Crystal; Space group; Case; Theory; Remark; Result
HfVFe; #74; -; DFT-r2SCAN; -; formation energy from the elements -0.15 eV atom⁻¹
SrSnV2WO11; Cc; -; a fit to the RPA's screening (on r2SCAN's bands); -; inverse screening length μ 1.31 Å⁻¹
Te₇O₆F₃₀; #148; Mn substituting for Te (MnTe); r2SCAN+rVV10, against HSE06's band edges; -; "depth of the donor charge transition level from the CBM 3.70 eV; energy of the defect's acceptor level (E_VBM = 0) 2.22 eV; ionisation energy of the defect's deepest level with respect to the closer band edge 2.22 eV; photon energy ħω_max at the maximum of the defect emission band 1.91 eV; classical carrier capture barrier ΔEb 1.42 eV"
NiPt₂Cu₄; #1; -; DFT-r2SCAN; -; g(EF) 0.59 per eV per atom
CuIn₃Sb₂Te₂; #115; -; DFT-r2SCAN; -; lowest zone-center optical phonon frequency (negative if imaginary) 36.40 cm-1
Ba₆Zn₇F₂₆; #12; -; DFT-r2SCAN; has imaginary modes; "electronic part of the relative permittivity (εel) 2.46; real part of the refractive index 1.57; birefringence δ 0.010; sub-gap reflectivity R 0.049; optical polarizability 42.9 Å³ per formula unit; highest infrared-active longitudinal optical mode frequency 489 cm-1"
BaPt₃Ga₂; #191; -; DFT-r2SCAN; -; "bare intraband plasma frequency ħω_p 5.35 eV; lowest unscreened intraband plasma energy over electric-field directions 3.16 eV; lowest plasmon frequency 12.58 eV; −ε′/ε″ (633 nm) 0.71; solar-weighted absorptance of an optically thick sample 34 %; VLT (10 nm film) 35 %"
LaMnInTe₃; #62; -; DFT-r2SCAN; -; mean combined spin moment of each Mn atom and the polarization it induces 4.89 Bohr magnetons
K₂CuRhBr₆; #225; -; r2SCAN+rVV10; -; VB1–VB2 splitting 0.00 eV
RbBiHg₂Br₈; #2; -; r2SCAN+rVV10; -; V/N 34.6 Å3/atom
K₂NiAs₂; #63; -; HSE06+SOC; -; intrinsic carrier density at 900 K 6e+16 cm⁻³
P63/mmc Pt2B(0001) on P42/mnm TiO2(110); -; -; r2SCAN+rVV10; this method failed a lab check: work of separation; ideal work of separation (W_sep) 0.834 J m-2